DFT results

Q: What does r²SCAN give for CuBSe2 (P-4m2, no. 115) (temperature: 300, carriers: holes, doping: 19)?
A: The AMSET hole mobility along the second-best axis at room temperature is 368 cm2/V·s, the ratio of POP to total scattering rate for holes in the pristine crystal at room temperature is 77 %, the hole mobility at p = 10¹⁹ cm⁻³ and 300 K (AMSET) is 131 cm2/V·s, the AMSET-predicted p-type electrical conductivity at a carrier density of 10¹⁹ cm⁻³ and T = 300 K is 209 S/cm, the deformation potential constant for holes is 3.2 eV and the high-frequency dielectric constant ε∞ used in the AMSET calculation is 9.5.

Q: What does r²SCAN give for MgS2 (Pa-3) (temperature: 300, carriers: holes, doping: 19)?
A: The AMSET hole mobility along the second-best axis at room temperature is 23 cm2/V·s, the ratio of POP to total scattering rate for holes in the pristine crystal at room temperature is 93 %, the polar optical phonon scattering rate of holes in the pure crystal at room temperature is 64.7 per ps, the hole mobility at p = 10¹⁹ cm⁻³ and 300 K (AMSET) is 16 cm2/V·s, the AMSET-predicted p-type electrical conductivity at a carrier density of 10¹⁹ cm⁻³ and T = 300 K is 26 S/cm and the ZT_max (p-type, T = 300 K, κph assumed) is 0.74.

Q: What does AMSET (r2SCAN's bands fitted to HSE06's, with spin-orbit coupling) give for Rb2PtSe2 (Immm, no. 71) (temperature: 300, bands: hse06, carriers: holes, doping: 19)?
A: The AMSET hole mobility along the second-best axis at room temperature is 3 cm2/V·s, the ratio of POP to total scattering rate for holes in the pristine crystal at room temperature is 98 %, the polar optical phonon scattering rate of holes in the pure crystal at room temperature is 274.7 per ps, the AMSET-predicted p-type electrical conductivity at a carrier density of 10¹⁹ cm⁻³ and T = 300 K is 12 S/cm, the Seebeck coefficient calculated with AMSET at room temperature and a hole concentration of 10¹⁹ cm⁻³ is 479 uV/K and the p-type PF_max (AMSET, best axis, 300 K) is 57.1 μW/(cm K²).